Computed values

Q: What does r2SCAN+rVV10 with HSE06 band edges give for RuAl(110)/Li-terminated LiAlO₂(101) (γ-LiAlO2 structure)?
A: The Schottky barrier Φn is 2.57 eV.